Within hybrid DFT (HSE06), KNaLi2Se2 (P4mm) is found to have a ρ of 2.884 g/cm3, an average nearest-neighbour interatomic distance of 2.796 angstrom, a lattice constant a of 4.354 angstrom, a c lattice constant of 7.105 angstrom and a mean Se-site bond distance (CN = 4) of 2.605 angstrom. Within DFT (r2SCAN), LaTaCuSi (Pmmm) is found to have a ρ of 8.39 g/cm3, an energy relative to the most stable decomposition products of 62 meV atom⁻¹, an E_coh of 5.58 eV atom⁻¹ and a density of states at the Fermi level of 0.62 per eV per atom. CuSnSbS4 (P4_122) was studied in r2SCAN+rVV10, where its ρ equals 4.76 g/cm3 and its E_coh equals 3.62 eV atom⁻¹. Within DFT (r2SCAN), Ti2In5 (P4/mbm) is found to have a ρ of 7.37 g/cm3, an energy relative to the most stable decomposition products of -101 meV atom⁻¹, an E_coh of 3.30 eV atom⁻¹ and a density of states at the Fermi level of 0.37 per eV per atom. amorphous Ge9Sb9Te50.8Se31.2 was studied in a learned potential, where its mass density equals 5.188 g/cm3, its atomic density (N) equals 29.203 atoms/nm³ and its mean coordination number equals 2.441. YAlSe3 (P2_1/c) was studied in DFT (r2SCAN), where its ρ equals 4.23 g/cm3, its energy relative to the most stable decomposition products equals 47 meV atom⁻¹ and its E_coh equals 4.61 eV atom⁻¹. Within DFT (r2SCAN), MgGa2GeN4 (I-42m) is found to have a ρ of 5.27 g/cm3, an energy relative to the most stable decomposition products of 24 meV atom⁻¹ and an E_coh of 4.47 eV atom⁻¹. CaIr4Sn2Sb10 (P1) was studied in DFT (r2SCAN), where its ρ equals 9.15 g/cm3, its energy relative to the most stable decomposition products equals 4 meV atom⁻¹ and its E_coh equals 4.14 eV atom⁻¹. Within DFT (r2SCAN), ordered Ge0.5Si0.5O2 (P3_121) is found to have a ρ of 3.49 g/cm3, an energy relative to the most stable decomposition products of 41 meV atom⁻¹ and an E_coh of 5.70 eV atom⁻¹. amorphous In2O3-GeO2-ZnO-SnO2 (molar ratio 32.5:38.4:18.5:10.6) was studied in r2SCAN+rVV10 (remark: a learned potential made the glass), where its mass density equals 6.017 g/cm3, its E-modulus equals 97.207 GPa, its cation coordination number (mean) equals 5.123, its bond length (mean) equals 2.037 angstrom and its formation energy equals -1.752 eV atom⁻¹. boron nitride (BN) (P6_3/mmc) was studied in DFT (r2SCAN), where its ρ equals 2.21 g/cm3, its energy relative to the most stable decomposition products equals -1241 meV atom⁻¹ and its E_coh equals 6.87 eV atom⁻¹. Measurements on BN (P63/mmc) find a density of 2.2 g/cm³ (hexagonal) and a cohesive energy of 6.6 eV per atom (hexagonal). Na4O(SO4) (P2_1) was studied in r2SCAN+rVV10, where its ρ equals 2.43 g/cm3, its energy relative to the most stable decomposition products equals 34 meV atom⁻¹ and its E_coh equals 3.98 eV atom⁻¹. Ta6Ni11CuHg2 (P4mm) was studied in DFT (r2SCAN), where its ρ equals 13.19 g/cm3, its E_coh equals 5.40 eV atom⁻¹ and its density of states at the Fermi level equals 0.405 per eV per atom. Ra3WO6 (Fm-3m) was studied in DFT (r2SCAN), where its ρ equals 8.65 g/cm3, its energy relative to the most stable decomposition products equals 59 meV atom⁻¹ and its E_coh equals 5.68 eV atom⁻¹. Within r2SCAN+rVV10, amorphous La0.55Y0.17Ba0.14Si0.14O0.69N0.54 (remark: a learned potential made the glass) is found to have a mass density of 5.570 g/cm3, an E-modulus of 72.239 GPa, a cation coordination number (mean) of 5.523, a bond length (mean) of 2.430 angstrom and a formation energy of -2.531 eV atom⁻¹. Within DFT (LDA), V4Pd2C3 (C2/m) is found to have a ρ of 7.90 g/cm3, an energy relative to the most stable decomposition products of 30 meV atom⁻¹ and a density of states at the Fermi level of 0.71 per eV per atom. Within DFT (r2SCAN), LiSr2GaAs2F2 (P-4m2) is found to have a ρ of 4.76 g/cm3, an energy relative to the most stable decomposition products of -33 meV atom⁻¹ and an E_coh of 4.15 eV atom⁻¹. amorphous Al48Zr31La21 oxynitride with 13% N was studied in r2SCAN+rVV10 (remark: a learned potential made the glass), where its mass density equals 4.79 g/cm3. amorphous Si0.94Zr0.06O0.67N0.89 was studied in r2SCAN+rVV10 (remark: a learned potential made the glass), where its mass density equals 2.925 g/cm3, its E-modulus equals 159 GPa, its cation coordination number (mean) equals 4.10, its bond length (mean) equals 1.742 angstrom and its formation energy equals -1.81 eV atom⁻¹. Sr5GeAs2 (Cmcm) was studied in DFT (r2SCAN), where its ρ equals 4.19 g/cm3, its energy relative to the most stable decomposition products equals 22 meV atom⁻¹, its E_coh equals 3.39 eV atom⁻¹ and its density of states at the Fermi level equals 0.02 per eV per atom. Within optB86b-vdW, As3Te2 (R-3m) is found to have a ρ of 6.52 g/cm3, an energy relative to the most stable decomposition products of 94 meV atom⁻¹ and a density of states at the Fermi level of 0.60 per eV per atom. Within DFT (r2SCAN), La12Zn3Al (P4/mmm) is found to have a ρ of 6.441 g/cm3, an average nearest-neighbour interatomic distance of 3.491 angstrom, a lattice constant a of 4.962 angstrom, a c lattice constant of 19.79 angstrom and a mean Zn-site bond distance (CN = 12) of 3.506 angstrom. Within r2SCAN+rVV10, AgPd2F11 (Ibam) (remark: elastically unstable) is found to have a ρ of 4.15 g/cm3. Within DFT (r2SCAN), Sc2P (Pnma) is found to have a ρ of 3.59 g/cm3. amorphous Sb25Ge10Se51.4S13.7 was studied in a learned potential, where its mass density equals 4.565 g/cm3 and its atomic density (N) equals 33.273 atoms/nm³. amorphous Ge26Se37Te37 was studied in a learned potential, where its mass density equals 4.683 g/cm3, its atomic density (N) equals 29.591 atoms/nm³ and its mean coordination number equals 2.568. Within r2SCAN+rVV10, Zn5In2Te8 (P2) is found to have a ρ of 5.69 g/cm3, an energy relative to the most stable decomposition products of 14 meV atom⁻¹ and an E_coh of 2.72 eV atom⁻¹. Within DFT (r2SCAN), orthorhombic cobalt diselenide is found to have a ρ of 6.90 g/cm3, an energy relative to the most stable decomposition products of -43 meV atom⁻¹, an E_coh of 3.60 eV atom⁻¹ and a density of states at the Fermi level of 0.29 per eV per atom. Experiment gives it a density of 7.23 g/cm³ (marcasite, from X-ray cell). amorphous Sb36Ge22S42 was studied in r2SCAN+rVV10 (remark: a learned potential made the glass), where its mass density equals 4.41 g/cm3. Within a learned potential, amorphous Al2O3-SiO2-La2O3 (molar ratio 38.8:45:16.3) is found to have a mass density of 3.582 g/cm3, an atomic density (N) of 73.945 atoms/nm³ and a mean coordination number (CN) of cations of 4.809. Nb3Cr3N (Fd-3m) was studied in DFT (PBEsol), where its ρ equals 8.14 g/cm3, its energy relative to the most stable decomposition products equals 15 meV atom⁻¹ and its density of states at the Fermi level equals 1.11 per eV per atom. InMoO (P-3) was studied in DFT (r2SCAN), where its ρ equals 7.34 g/cm3, its energy relative to the most stable decomposition products equals 132 meV atom⁻¹, its E_coh equals 4.57 eV atom⁻¹ and its density of states at the Fermi level equals 0.27 per eV per atom.